Ni6Pd2Sn3Sb (Pmm2) by SevenNet-l3i5 (machine-learned potential) -> volume of the conventional unit cell (12 atoms) 196.8 Å³
AuCs2Sb (Fm-3m, no. 225) by PBE -> unit cell volume 746.7 Å³, number of formula units Z 4
K2Rb2OF2 (Cmmm, no. 65) by r²SCAN -> volume of the unit cell 337.0 Å³, number of formula units Z 2, volume per atom 24.07 Å³
Ni2Co3IrTa2 (Cmmm, no. 65) by r²SCAN -> volume of the conventional unit cell 199.4 Å³, number of atoms in the cell 16, volume per atom 12.46 Å³
Sn3SSe5 (R3, no. 146) by r2SCAN+D3(BJ) -> volume of the conventional unit cell (hexagonal axes) 695.9 Å³, number of formula units Z 3
Fe3MnSiTe2Cl2 (P3m1, no. 156) by r²SCAN -> volume of the unit cell 197.9 Å³, number of atoms in the cell 9
Hf4Nb2Pt6In4SnSb (C2) by r²SCAN -> volume of the conventional unit cell (Z = 2) 681.5 Å³, volume per atom 18.93 Å³
Co2Y3Si3 (Cmcm, no. 63) by r²SCAN -> unit-cell volume 584.3 Å³, number of atoms in the cell 32, volume per atom 18.26 Å³
Bi2InCdNa (P2/m, no. 10) by r2SCAN+rVV10 -> unit cell volume (10 atoms) 322.4 Å³
Al3CsP6O20 (Aea2, no. 41) by r²SCAN -> unit cell volume (Z = 4) 1639 Å³
CoIrSr2 (R3m, no. 160) by PBEsol -> volume of the conventional unit cell (hexagonal axes) 353.9 Å³, number of atoms in the cell 12, volume per atom 29.49 Å³
GeBi3SbSe7 (P3m1, no. 156) by rev-vdW-DF2 -> unit-cell volume 329.6 Å³, number of formula units Z 1
fcc zinc by HISS -> volume of the unit cell (4 atoms) 59.69 Å³
In2PbTe4 (I422, no. 97) by PET-OMat-S (machine-learned potential) -> unit cell volume (14 atoms) 500.0 Å³
NbLi6Te4I3 (R3, no. 146) by r²SCAN -> unit cell volume (hexagonal axes, 42 atoms) 1369 Å³
Cu2SiSeTe2 (Cmc21) by HSE06 -> cell volume (Z = 4) 586.5 Å³